Simulation summary

GLLB-SC run on ordered Cd0.25Hg0.25Zn0.5Te [#8] finished: hole mass (harmonic mean over directions) = 0.142 m_e
r2SCAN+U run on zinc manganese tin oxide (ZnMnSn2O6) [#146] finished: rms displacement along one axis at 298 K (Zn) = 0.085 Å, rms displacement along one axis at 298 K (Mn) = 0.079 Å, rms displacement along one axis at 298 K (Sn) = 0.064 Å, rms displacement along one axis at 298 K (O) = 0.078 Å
DFT-r2SCAN run on intermetallic LaAgIn3 [#107] finished: unscreened plasma energy of free electrons = 3.63 eV, least unscreened plasma energy over polarisations = 2.14 eV, lowest plasmon = 11.46 eV, plasmonic quality −ε1/ε2 at 633 nm = 0.13, sunlight absorbed by an opaque piece = 39 %, daylight through a 10 nm film = 19 %
DFT-r2SCAN run on LuSi (lutetium monosilicide) [#62] finished: volume = 19.8 Å³/atom
r2SCAN+rVV10 run on a-La0.81Si0.19O1.59 (remark: a learned potential made the glass) finished: density = 5.78 g/cm³
DFT-r2SCAN run on calcium yttrium antimonide (Ca3Y2Sb4) [#76] finished: calculated least direct gap = 0.74 eV
r2SCAN+rVV10 run on monolayer SnSe2 on AuAl2(111) (remark: the sheet didn't stay whole) finished: unrelaxed work of separation = 1.863 J/m², spacing = 1.906 Å, work function of the contact = 4.439 eV
SG4 run on ordered Mg0.5Hg0.5SnSb2 [#82] finished: energy of formation = 0.02 eV/atom
DFT-r2SCAN run on GeO (germanous oxide) [#29] finished: band edge's slope at 300 K (conduction edge at a fixed lattice) = -0.45 meV/K, band edge's zero point shift (conduction edge at a fixed lattice) = -149 meV, band edge's shift at 300 K (conduction edge at a fixed lattice) = -239 meV
SevenNet-l3i5 (machine-learned potential) run on AuAsS4 [C2/c] (remark: without LO-TO splitting) finished: top optical phonon = 355 cm-1
DFT-r2SCAN run on La2Cr2Si2N [#12] finished: elastic constant (C44) = 85.0 GPa, elastic constant (C55) = 68.2 GPa, elastic constant (C66) = 65.5 GPa, elastic constant (C15) = 10.8 GPa, elastic constant (C25) = -8.5 GPa, elastic constant (C35) = -17.4 GPa
r2SCAN+rVV10 run on potassium sodium silver bromide (KNa2Ag2Br5) [#12] finished: nearest neighbours (Ag–Br) = 2.84 Å, nearest neighbours (Na–Br) = 2.91 Å, nearest neighbours (K–Br) = 3.12 Å
r2SCANh run on indium niobium oxide (InNbO3) [#148] finished: electronic permittivity = 5.28, lowest optical vibration at Γ = 58 cm⁻¹, highest vibration at Γ, with the longitudinal shift = 789 cm⁻¹
r2SCAN+rVV10 run on potassium calcium magnesium phosphide (K2CaMgP2) [#72] finished: distance to the next valence band = 0.13 eV
r2SCAN+rVV10 run on intermetallic Ru2FeSn [#225], (331) facet finished: work function = 4.44 eV
DFT-r2SCAN run on CoPS (cobalt phosphosulphide) [#61] finished: volume = 13.3 Å³/atom